First-principles data

N1 O5 V2 W1 (space group Cmm2, no. 35), small pair separation by HSEsol (remark: doubtful: it includes the strain energy of another functional's geometry) => energy of the pair relative to the two isolated defects 0.035 eV
B1 C7 K8 (space group P2, no. 3), far configuration by CHGNet 0.3.0 (machine-learned potential) => energy of the pair relative to the two isolated defects 0.082 eV
Cd2 Zn25 (space group Cm, no. 8), far configuration by HSE06 (remark: doubtful: it includes the strain energy of another functional's geometry) => energy of the pair relative to the two isolated defects 0.082 eV